Calculated properties

compound & space group & case & theory & remark & result \\
\hline
amorphous O-Nb (28.6 at.% Nb, balance O) & - & point defect Na_i, mean value for the sites sampled & HSE & this method failed its lab check; a learned potential made the glass; the carrier often lies away from the defect & donor level (+1/0) above Ev 3.91 eV; donor level (+1/0) below Ec 0.40 eV \\
double perovskite La2MgPtO6 & - & point defect La_Pt & r²SCAN with HSE06 band edges & further charges may be stable & acceptor level (0/-1) above Ev 0.60 eV; acceptor level (0/-1) below Ec 3.30 eV \\
Cd3BeTe4 & I-42m, #121 & point defect V_Te & DD-RSH-CAM & further charges may be stable & transition level (+2/0) above Ev 0.93 eV; transition level (+2/0) below Ec 1.48 eV; transition level (0/-2) above Ev 2.06 eV; transition level (0/-2) below Ec 0.35 eV \\
CuHgSeBr & Pmma & Cu on Hg's site, site 2f at 0.25 0.5 0.72 & r²SCAN+rVV10 with HSE06 band edges & - & acceptor level (0/-1) above Ev 0.91 eV; acceptor level (0/-1) below Ec 0.91 eV \\